Simulation summary

SevenNet-l3i5 (machine-learned potential) run on Fe-Pt-Rh compound FePt2Rh (space group I-4m2, #119) finished: formation energy = -0.07 eV atom⁻¹
r2SCAN run on In5C3As (space group P63mc, #186) finished: formation energy = 0.66 eV atom⁻¹
r²SCANh run on Ba2LaAgTi4O12 (space group Amm2, #38) finished: formation energy = -3.22 eV atom⁻¹
r²SCAN+D3(BJ) run on Mg2GeO4 (space group Cmc21) (remark: doubtful: it includes the strain energy of another functional's geometry) finished: formation energy = -2.51 eV atom⁻¹
SevenNet-l3i5 (machine-learned potential) run on Ca-Mn-Bi compound CaMn2Bi2 (space group P21/m, #11) (remark: not the ground state) finished: formation energy = -0.08 eV atom⁻¹
r2SCAN run on thallium(I) chlorate (TlClO3) (space group R3m, #160) finished: formation energy = -0.34 eV atom⁻¹; vs experiment: TlClO3 (phase not stated): formation enthalpy = -134 kJ/mol (298 K)
SOGGA run on Hg2Zn3Se4Te (space group R3m) finished: formation energy = -0.36 eV atom⁻¹
r2SCAN run on La2Zr3Si4 (lanthanum zirconium silicide) (space group P21/c, #14) finished: formation energy = -0.86 eV atom⁻¹
r²SCAN+rVV10 run on CaBi(PO4)Cl2 (space group P21, #4) finished: formation energy = -2.35 eV atom⁻¹
r2SCAN run on NaLi3TiS4 (sodium lithium titanium sulfide) (space group P-43m, #215) finished: formation energy = -1.50 eV atom⁻¹
r2SCAN run on Mn2Co4GaAl (space group P4/mmm) finished: formation energy = -0.29 eV atom⁻¹
HSE06 run on PbHg4S5 (lead mercury sulfide) (space group I4/mmm, #139) (remark: doubtful: it includes the strain energy of another functional's geometry) finished: formation energy = -0.08 eV atom⁻¹